Calculated properties

α-VO(TeO3) [P21/c]
functional: r2SCAN+U
elastic constant (C44): 56.3 GPa
elastic constant (C55): 60.4 GPa
elastic constant (C66): 49.3 GPa
elastic constant (C15): -4.3 GPa
elastic constant (C25): 8.2 GPa
elastic constant (C35): -15.5 GPa

AgPdF6 [Cc, no. 9]
functional: r²SCAN
elastic constant (C46): -4.7 GPa

MoC4O4F6 [P-1, no. 2]
functional: r2SCAN+U+rVV10
elastic constant (C11): 36.0 GPa
elastic constant (C12): 10.2 GPa
elastic constant (C13): 7.3 GPa
elastic constant (C22): 16.8 GPa
elastic constant (C23): 14.6 GPa
elastic constant (C33): 24.1 GPa

Tm3Cu4Si4 [Immm, no. 71]
functional: r²SCAN
elastic constant (C11): 236 GPa
elastic constant (C12): 76.5 GPa
elastic constant (C13): 57.8 GPa
elastic constant (C22): 219 GPa
elastic constant (C23): 58.5 GPa
elastic constant (C33): 245 GPa

Ca2MnN2 [C2/m, no. 12]
functional: r²SCAN
elastic constant (C46): -7.0 GPa

CuAsF5 [C2/c, no. 15]
functional: r2SCAN+rVV10
elastic constant (C46): -1.2 GPa

Y6C3SeS2 [C2/m, no. 12]
functional: r²SCAN
elastic constant (C11): 222 GPa
elastic constant (C12): 44.0 GPa
elastic constant (C13): 53.8 GPa
elastic constant (C22): 212 GPa
elastic constant (C23): 69.1 GPa
elastic constant (C33): 199 GPa

Sc2Ru3In [Cmmm, no. 65]
functional: r²SCAN
elastic constant (C11): 255 GPa
elastic constant (C12): 115 GPa
elastic constant (C13): 123 GPa
elastic constant (C22): 245 GPa
elastic constant (C23): 120 GPa
elastic constant (C33): 246 GPa

BaCdBiF [P4/nmm, no. 129]
functional: r2SCAN+rVV10
elastic constant (C11): 92.8 GPa
elastic constant (C12): 20.3 GPa
elastic constant (C13): 31.5 GPa
elastic constant (C33): 46.5 GPa
elastic constant (C44): 21.8 GPa
elastic constant (C66): 19.0 GPa

AuSn4As2 [P-1, no. 2]
functional: r2SCAN+rVV10
elastic constant (C24): 2.8 GPa
elastic constant (C25): 0.1 GPa
elastic constant (C26): -1.5 GPa
elastic constant (C34): 1.9 GPa
elastic constant (C35): 0.8 GPa
elastic constant (C36): 5.4 GPa

LiGdP4O12 [C2/c]
functional: r²SCAN
elastic constant (C44): 24.0 GPa
elastic constant (C55): 35.0 GPa
elastic constant (C66): 38.4 GPa
elastic constant (C15): 11.5 GPa
elastic constant (C25): -2.0 GPa
elastic constant (C35): 14.6 GPa

Ba8Bi5As [I-4, no. 82]
functional: r2SCAN+rVV10
elastic constant (C16): -2.4 GPa

La2CoInGa [P4/mmm]
functional: r²SCAN
elastic constant (C11): 98.9 GPa
elastic constant (C12): 30.4 GPa
elastic constant (C13): 36.2 GPa
elastic constant (C33): 153 GPa
elastic constant (C44): 26.8 GPa
elastic constant (C66): 10.1 GPa

Ni8In2As [P4/mmm, no. 123]
functional: r²SCAN
elastic constant (C11): 224 GPa
elastic constant (C12): 149 GPa
elastic constant (C13): 148 GPa
elastic constant (C33): 225 GPa
elastic constant (C44): 88.6 GPa
elastic constant (C66): 91.5 GPa

Cs2AlP3O10 [P21/c, no. 14]
functional: r²SCAN
elastic constant (C46): -2.8 GPa

CaGeVO5 [C2/c, no. 15]
functional: r2SCAN+U
remark: elastically unstable
elastic constant (C46): 43.6 GPa